Crystal	Symmetry	Method	Result
Sr$_2$HfO$_4$	P4$_2$/ncm	r2SCAN meta-GGA	cell volume V 426.2 Å³; number of atoms in the cell 28
Ba$_2$Sn$_2$Bi	Immm	r2SCAN meta-GGA	cell volume V (Z = 2) 374.5 Å³; volume per atom 37.45 Å³
RhPt5Cu2	Pbam	r2SCAN meta-GGA	cell volume V 227.8 Å³; number of atoms in the cell 16
Cs2YSbTe4	P2/m	r2SCAN meta-GGA	cell volume V 319.6 Å³; number of formula units Z 1
L11 NiCu	-	DFT (PBEsol)	cell volume V (hexagonal axes) 64.62 Å³; number of atoms in the cell 6
Hg$_2$SSe	P3m1	Stillinger-Weber (force field)	cell volume V 106.3 Å³; number of formula units Z 1; volume per atom 26.56 Å³
Ge$_6$S$_2$Se$_3$Te	P2/m	r2SCAN meta-GGA	cell volume V 264.2 Å³; number of atoms in the cell 12
LiFeS$_2$	C2/m	DFT (PBEsol)	cell volume V (Z = 2) 110.0 Å³
InBN$_2$	Pmmn	rev-vdW-DF2	cell volume V (Z = 2) 90.78 Å³; volume per atom 11.35 Å³
Sr$_2$Zn$_3$	Cmcm	DFT (PBEsol)	cell volume V (20 atoms) 531.4 Å³
GaGe$_6$As	I$\bar{4}$2m	HSE06 hybrid DFT	cell volume V 370.6 Å³; number of formula units Z 2
NaH3N3C3O3Cl	R3m	OFR2	cell volume V (hexagonal axes) 550.0 Å³; number of formula units Z 3
C54 TiGe$_2$	-	DFT (PBEsol)	cell volume V (24 atoms) 372.1 Å³
Cu$_3$Co$_2$Ni	P$\bar{3}$m1	PET-OMat-S (machine-learned potential)	cell volume V 68.01 Å³; number of formula units Z 1
Cd$_3$Sc$_3$As$_3$SeS$_2$	Cm	mBEEF	cell volume V 671.4 Å³; number of atoms in the cell 24
KRbMnF$_5$	Pmmm	r2SCAN meta-GGA	cell volume V 142.7 Å³; number of formula units Z 1; volume per atom 17.84 Å³
Mg$_4$AgGa$_3$	Pmma	r2SCAN meta-GGA	cell volume V 294.2 Å³; number of atoms in the cell 16; volume per atom 18.39 Å³
Li6YLuSb4	C2/m	DFT (PBEsol)	cell volume V (24 atoms) 486.2 Å³; volume per atom 20.26 Å³
BiCuTiO4	P21	r2SCAN+rVV10	cell volume V 181.7 Å³; number of atoms in the cell 14
Y$_3$PAs$_2$	Immm	PET-OMat-S (machine-learned potential)	cell volume V 289.1 Å³; number of atoms in the cell 12
Y$_3$Sc$_2$GaN$_6$	P3m1	DFT (PBE)	cell volume V 153.6 Å³; number of atoms in the cell 12
Mo$_2$N	R$\bar{3}$m	DFT (PBE)	cell volume V (hexagonal axes, Z = 3) 108.9 Å³
PbSc$_2$S$_4$	Pnma	HSE06 hybrid DFT	cell volume V (28 atoms) 604.5 Å³
InSnTe$_2$	R$\bar{3}$m	r2SCAN+rVV10	cell volume V (hexagonal axes, 12 atoms) 367.6 Å³; volume per atom 30.63 Å³